Calculated properties

When monoclinic Ca₂ScO₃ (space group C2/m) is calculated with r2SCAN, the least plasma energy over polarisations is 4.17 eV, the share of sunlight that a flat surface absorbs is 40 %, the plasmonic quality −ε1/ε2 at 633 nm is 1.94, the reflectance at 633 nm is 65 %, the transmittance of daylight through a film 10 nm thick is 92 % and the contrast of the reflectance between polarisations at 633 nm is 20 points. When orthorhombic Hf₂TaN₄ (space group Cmmm) (wavelength: 633, thickness: 10) is calculated with PBE, the least plasma energy over polarisations is 3.86 eV, the width of the clear window above the lowest plasmon is 0.37 eV, the reflectance at 633 nm is 20 %, the plasmonic quality −ε1/ε2 at 633 nm is 0.00, the lightness L* is 60 and the redness a* is -8. When MoRh2Al2Ge3 (space group P-1) (wavelength: 633, thickness: 10) is calculated with r2SCAN, the least plasma energy over polarisations is 1.36 eV, the reflectance at 633 nm is 44 %, the plasmonic quality −ε1/ε2 at 633 nm is 0.00, the lightness L* is 72, the redness a* is 0.00 and the yellowness b* is -1. We ran r2SCAN on orthorhombic TlBaO₃ (space group Imma) and found that its least plasma energy over polarisations is 2.98 eV, its share of sunlight that a flat surface absorbs is 52 % and its transmittance of daylight through a film 200 nm thick is 0.0 %. We ran r2SCAN on tetragonal Pt₃Ga₂Al₃Si (space group I4̄m2) and found that its least plasma energy over polarisations is 6.51 eV, its share of sunlight that a flat surface absorbs is 22 %, its plasmonic quality −ε1/ε2 at 532 nm is 2.38, its reflectance at 532 nm is 77 %, its transmittance of daylight through a film 10 nm thick is 60 % and its contrast of the reflectance between polarisations at 532 nm is 2 points. When SrBi3 (space group I4/mmm) (wavelength: 555, thickness: 10) is calculated with r2SCAN, the least plasma energy over polarisations is 4.81 eV, the ratio of the second-greatest to the greatest of the three principal plasma energies is 1, the reflectance at 555 nm is 68 %, the plasmonic quality −ε1/ε2 at 555 nm is 0.70, the lightness L* is 87 and the redness a* is 1. We ran PBEsol on rhombohedral SrAl₆Si₄ (space group R3̄c) (wavelength: 350, thickness: 10) and found that its least plasma energy over polarisations is 4.27 eV, its ratio of the second-greatest to the greatest of the three principal plasma energies is 0.84, its reflectance at 350 nm is 78 %, its plasmonic quality −ε1/ε2 at 350 nm is 1.65, its lightness L* is 92 and its redness a* is 0.00. When orthorhombic RbHg₂ (space group Imma) is calculated with r2SCAN, the least plasma energy over polarisations is 3.25 eV, the share of sunlight that a flat surface absorbs is 56 %, the plasmonic quality −ε1/ε2 at 555 nm is 0.00, the reflectance at 555 nm is 18 %, the transmittance of daylight through a film 10 nm thick is 66 % and the contrast of the reflectance between polarisations at 555 nm is 20 points. When cubic AgOsO₃ (space group Fd3̄m) (wavelength: 555, thickness: 200) is calculated with PBEsol, the least plasma energy over polarisations is 2.87 eV, the ratio of the second-greatest to the greatest of the three principal plasma energies is 1, the width of the clear window above the lowest plasmon is 0.00 eV, the reflectance at 555 nm is 41 %, the plasmonic quality −ε1/ε2 at 555 nm is 0.11 and the lightness L* is 65. We ran r2SCAN+rVV10 on rhombohedral Ti₃TaC₂N₂ (space group R3̄m) and found that its least plasma energy over polarisations is 6.57 eV. We ran r2SCAN+rVV10 on monoclinic YCCl (space group C2/m) and found that its least plasma energy over polarisations is 0.33 eV, its share of sunlight that a flat surface absorbs is 74 %, its plasmonic quality −ε1/ε2 at 633 nm is 0.00, its reflectance at 633 nm is 18 %, its transmittance of daylight through a film 10 nm thick is 71 % and its contrast of the reflectance between polarisations at 633 nm is 6 points. We ran PBEsol on orthorhombic YCoAlSi (space group Cmcm) (wavelength: 633, thickness: 10) and found that its least plasma energy over polarisations is 3.47 eV, its reflectance at 633 nm is 45 %, its plasmonic quality −ε1/ε2 at 633 nm is 0.11, its lightness L* is 70, its redness a* is 4 and its yellowness b* is -4. We ran PBEsol on trigonal Zr₃CN₂ (space group P3̄m1) (wavelength: 800, thickness: 10) and found that its least plasma energy over polarisations is 7.17 eV, its ratio of the second-greatest to the greatest of the three principal plasma energies is 1, its reflectance at 800 nm is 90 %, its plasmonic quality −ε1/ε2 at 800 nm is 4.69, its lightness L* is 64 and its redness a* is 27. We ran r2SCAN on rhombohedral KLi₅Sn₂ (space group R3̄m) and found that its least plasma energy over polarisations is 3.07 eV, its share of sunlight that a flat surface absorbs is 50 %, its plasmonic quality −ε1/ε2 at 633 nm is 0.00, its reflectance at 633 nm is 17 %, its contrast of the reflectance between polarisations at 633 nm is 10 points and its ratio of the second-greatest to the greatest of the three principal plasma energies is 1. When tetragonal ZrNb₂Os (space group P4₂/mmc) (wavelength: 633, thickness: 10) is calculated with r2SCAN, the least plasma energy over polarisations is 4.28 eV, the reflectance at 633 nm is 62 %, the plasmonic quality −ε1/ε2 at 633 nm is 0.01, the lightness L* is 84, the redness a* is -2 and the yellowness b* is 1. When tetragonal Pd₃Si (space group I4/mcm) (wavelength: 633, thickness: 10) is calculated with PBEsol, the least plasma energy over polarisations is 2.29 eV, the reflectance at 633 nm is 62 %, the plasmonic quality −ε1/ε2 at 633 nm is 0.17, the lightness L* is 82, the redness a* is -1 and the yellowness b* is 6. We ran PBEsol on orthorhombic BaCaPt (space group Pnma) (wavelength: 633, thickness: 10) and found that its least plasma energy over polarisations is 2.14 eV, its width of the clear window above the lowest plasmon is 0.00 eV, its reflectance at 633 nm is 60 %, its plasmonic quality −ε1/ε2 at 633 nm is 0.62, its lightness L* is 76 and its redness a* is 4. When orthorhombic Na₄In₂PbSn (space group Pmmm) is calculated with r2SCAN+rVV10, the least plasma energy over polarisations is 5.47 eV. When trigonal Tl₂Mg₃Cl₆ (space group P3̄m1) is calculated with r2SCAN+rVV10, the least plasma energy over polarisations is 0.00 eV, the share of sunlight that a flat surface absorbs is 53 %, the plasmonic quality −ε1/ε2 at 633 nm is 0.00, the reflectance at 633 nm is 50 % and the contrast of the reflectance between polarisations at 633 nm is 47 points. When trigonal Rb₂Ag₃BH₄ (space group P3) is calculated with r2SCAN+rVV10, the least plasma energy over polarisations is 0.36 eV, the share of sunlight that a flat surface absorbs is 38 %, the plasmonic quality −ε1/ε2 at 633 nm is 1.42, the reflectance at 633 nm is 67 %, the transmittance of daylight through a film 10 nm thick is 81 % and the contrast of the reflectance between polarisations at 633 nm is 68 points. When SrPb5Sn2 (space group I4/mmm) (wavelength: 532, thickness: 10) is calculated with PBEsol, the least plasma energy over polarisations is 4.89 eV, the reflectance at 532 nm is 81 %, the plasmonic quality −ε1/ε2 at 532 nm is 1.63, the lightness L* is 92, the redness a* is -3 and the yellowness b* is 2. We ran r2SCAN+rVV10 on tetragonal AcGaO (space group I4₁/amd) and found that its least plasma energy over polarisations is 0.13 eV, its share of sunlight that a flat surface absorbs is 59 %, its plasmonic quality −ε1/ε2 at 1064 nm is 1.52, its reflectance at 1064 nm is 67 %, its transmittance of daylight through a film 10 nm thick is 52 % and its contrast of the reflectance between polarisations at 1064 nm is 62 points. We ran PBE on tetragonal CaPtAl₆ (space group P4/mmm) (wavelength: 633, thickness: 10) and found that its least plasma energy over polarisations is 4.57 eV, its reflectance at 633 nm is 60 %, its plasmonic quality −ε1/ε2 at 633 nm is 0.00, its lightness L* is 82, its redness a* is 1 and its yellowness b* is 0.00. We ran r2SCAN on cubic NiAlSi (space group F4̄3m) and found that its least plasma energy over polarisations is 7.35 eV, its share of sunlight that a flat surface absorbs is 34 %, its plasmonic quality −ε1/ε2 at 532 nm is 0.00, its reflectance at 532 nm is 25 %, its transmittance of daylight through a film 10 nm thick is 67 % and its contrast of the reflectance between polarisations at 532 nm is 0 points. We ran r2SCAN+rVV10 on rhombohedral Nb₄C₂SCl₂ (space group R3m) and found that its least plasma energy over polarisations is 0.50 eV, its share of sunlight that a flat surface absorbs is 43 %, its plasmonic quality −ε1/ε2 at 633 nm is 0.22 and its reflectance at 633 nm is 59 %. We ran r2SCAN on rhombohedral LiIrO₃ (space group R3c) and found that its least plasma energy over polarisations is 2.92 eV, its share of sunlight that a flat surface absorbs is 48 %, its transmittance of daylight through a film 200 nm thick is 12 %, its reflectance at 633 nm is 25 %, its plasmonic quality −ε1/ε2 at 633 nm is 0.31 and its contrast of the reflectance between polarisations at 633 nm is 21 points. When BaMg3In2 (space group P6/mmm) (wavelength: 250, thickness: 10) is calculated with PBEsol, the least plasma energy over polarisations is 4.11 eV, the ratio of the second-greatest to the greatest of the three principal plasma energies is 0.76, the reflectance at 250 nm is 67 %, the plasmonic quality −ε1/ε2 at 250 nm is 1.76, the lightness L* is 83 and the redness a* is 2. We ran PBE on orthorhombic Sc₃CuC₄ (space group Immm) (wavelength: 633, thickness: 10) and found that its least plasma energy over polarisations is 2.25 eV, its reflectance at 633 nm is 46 %, its plasmonic quality −ε1/ε2 at 633 nm is 0.00, its lightness L* is 68, its redness a* is 7 and its yellowness b* is 2. We ran r2SCAN+rVV10 on orthorhombic InBN (space group Pca2₁) and found that its least plasma energy over polarisations is 1.75 eV, its share of sunlight that a flat surface absorbs is 35 %, its plasmonic quality −ε1/ε2 at 633 nm is 1.63 and its reflectance at 633 nm is 65 %. When tetragonal Ca₂MgCuSb₄ (space group P4̄m2) (wavelength: 633, thickness: 10) is calculated with PBEsol, the least plasma energy over polarisations is 1.49 eV, the ratio of the second-greatest to the greatest of the three principal plasma energies is 1, the reflectance at 633 nm is 40 %, the plasmonic quality −ε1/ε2 at 633 nm is 0.00, the lightness L* is 66 and the redness a* is 9. We ran PBEsol on rhombohedral Sr₂Pt (space group R3̄m) (wavelength: 633, thickness: 10) and found that its least plasma energy over polarisations is 2.60 eV, its reflectance at 633 nm is 52 %, its plasmonic quality −ε1/ε2 at 633 nm is 0.40, its lightness L* is 71, its redness a* is 12 and its yellowness b* is 12. We ran r2SCAN on orthorhombic CsKAu (space group Pnma) and found that its least plasma energy over polarisations is 1.90 eV, its share of sunlight that a flat surface absorbs is 60 %, its plasmonic quality −ε1/ε2 at 633 nm is 1.03, its reflectance at 633 nm is 54 % and its transmittance of daylight through a film 10 nm thick is 85 %.